InAlTe3 [Cc]; an estimate of the branch point (r2SCAN+rVV10); branch-point energy EBP above the valence-band edge 0.36 eV